Rb6GeCl8 (R-3) | r2SCAN+rVV10 | n-type DOS effective mass 7.3 m0 | CB effective density of states at room temperature 4.9e+20 cm⁻³ | CB1–CB2 separation 0.06 eV | effective mass of a hole (m*h) 17 m0 | mh* (DOS) 8.5 m0 | hole effective density of states (Nv) at room temperature 6.2e+20 cm⁻³
cubic yttrium sesquioxide (Ia-3), P_Y, 24d site (0.28, 0, 0.25) | DD-RSH-CAM (remark: further charges may be stable) | (2+/0) thermodynamic transition level above the valence band edge 4.95 eV | (2+/0) thermodynamic transition level below the conduction band edge 2.10 eV
rhombohedral antimony telluride (0001) with a tetragonal tin (100) overlayer | r2SCAN+rVV10 (remark: this method failed a lab check: work of separation) | work of separation per unit area 0.43 J/m2
SrTiSi3O9 (P-6c2), at 600 K | r2SCAN meta-GGA | single-grain lattice thermal conductivity κl (a axis, 100 nm grain) 1.6 W/(m K) | phonon thermal conductivity in the b direction inside one 100 nm grain 1.6 W/(m K) | κL ∥ c (within one 100 nm grain) 2.4 W/(m K)
Ba2Mg3Zn4 (Cmce) | r2SCAN meta-GGA | n(Ba 5p) per atom summed over filled states 6.0 | occupied Ba 5p band centre relative to EF -13.92 eV | n(Zn 3d) per atom summed over filled states 10 | occupied Zn 3d band centre relative to EF -7.31 eV
Y2Pt9Sn (P4/mmm) | r2SCAN meta-GGA | intensity reflection coefficient at 450 nm 63 % | intensity reflection coefficient at 550 nm 56 % | intensity reflection coefficient at 633 nm 57 % | intensity reflection coefficient at 650 nm 57 %
Hf3Zr4 (P63/m) | r2SCAN meta-GGA | absorption cross section per unit volume of a small sphere in water from 400 to 700 nm 11 μm²/μm³ | absorption cross section per unit volume of a small sphere in water from 700 to 1350 nm 4.0 μm²/μm³
Ni2CoMn3(PO4)6 (P1) | HSE06 hybrid DFT | max. abs. magnetic moment per Mn atom (within atomic spheres) 3.27 Bohr magnetons | max. abs. magnetic moment per Co atom (within atomic spheres) 3.12 Bohr magnetons | max. abs. magnetic moment per Ni atom (within atomic spheres) 1.76 Bohr magnetons | max. abs. magnetic moment per O atom (within atomic spheres) 0.10 Bohr magnetons